Calculated properties

1. ZrCoSi (Pnma): r²SCAN unit-cell volume 177.2 Å³, number of atoms in the cell 12, volume per atom 14.77 Å³
2. TaNi2Au (Fmmm): HSE unit cell volume (16 atoms) 218.8 Å³
3. 1T-TiS₂: HSE06+D3(BJ) conventional cell volume (Z = 1) 53.60 Å³
4. cinnabar-type HgSe: HSE cell volume 177.0 Å³, number of atoms in the cell 6